{"formula": "LaRuAl₄Si₂", "sg": "P4/mmm, No. 123", "xc": "r2SCAN", "worst-axis ρ_0λ [×10⁻¹⁶ Ω m²]": 31.1}
{"formula": "BaAu2Sb2", "sg": "P4/nmm", "xc": "r2SCAN+rVV10", "worst-axis ρ_0λ [×10⁻¹⁶ Ω m²]": 45.1}
{"formula": "WCo₇", "sg": "P6̄m2, No. 187", "xc": "r2SCAN", "worst-axis ρ_0λ [×10⁻¹⁶ Ω m²]": 15.2, "charge-current spin polarization P_j [%]": 1}
{"formula": "Cu₁₃Au₂", "sg": "P1̄, No. 2", "xc": "r2SCAN", "worst-axis ρ_0λ [×10⁻¹⁶ Ω m²]": 10.1}
{"formula": "BaSrAs₃", "sg": "Cmmm, No. 65", "xc": "r2SCAN+rVV10", "worst-axis ρ_0λ [×10⁻¹⁶ Ω m²]": 66.9}
{"formula": "Y₅MgRh₆", "sg": "Immm, No. 71", "xc": "r2SCAN", "worst-axis ρ_0λ [×10⁻¹⁶ Ω m²]": 23.2}
{"formula": "La₂Ir₃PtAs₄", "sg": "P4̄m2, No. 115", "xc": "r2SCAN", "worst-axis ρ_0λ [×10⁻¹⁶ Ω m²]": 29.9}
{"formula": "LaNiPt₂", "sg": "R3̄m, No. 166", "xc": "r2SCAN", "worst-axis ρ_0λ [×10⁻¹⁶ Ω m²]": 21.0, "charge-current spin polarization P_j [%]": 5}